Computed values

MgGa2S4 (space group C2/c, #15), on the r2SCAN structure; r²SCAN with independent particles and G0W0's gap, at long wavelengths; optical index n 2.21; linear birefringence 0.0508
CoNb2O6 (space group Pbcn, #60); HSEsol (remark: of the electrons alone, at long wavelengths); optical index n 2.24; linear birefringence 0.116
Mn4Nb2O9 (space group P-3c1, #165), on the r2SCAN+rVV10 structure; DFT-HSE06 (remark: on the structure from r²SCAN+rVV10, of the electrons alone, at long wavelengths); optical index n 2.19; linear birefringence 0.0802
TlCl (space group Pm-3m), on the r2SCAN+rVV10 structure; r²SCAN+rVV10 with independent particles and r²SCAN+rVV10's gap, at 589 nm; optical index n 2.51; linear birefringence 0.000 [experiment: refractive index 2.25 (printed as n_e)]
CdCr2Se4 spinel; PBEsol+U (remark: of the electrons alone, at long wavelengths, on the crystal relaxed again in that, with a U of 2.8 eV on Cr); optical index n 3.45; linear birefringence 0.000 [experiment: refractive index 3.02 (spinel, 298 K)]
BaNd2Ti3O10 (space group P2_1/m, #11); B3LYP (remark: it relaxed far from the starting structure; of the electrons alone, at long wavelengths); optical index n 2.12; linear birefringence 0.0720
Na5Mn2GaF12 (space group P-1, #2); HSE06, on the structure from r²SCAN+U, of the electrons alone, at long wavelengths; optical index n 1.414; linear birefringence 0.007
rhombohedral PrAlO3; HSE06+D3 (remark: of the electrons alone, at long wavelengths); optical index n 2.03; linear birefringence 0.0191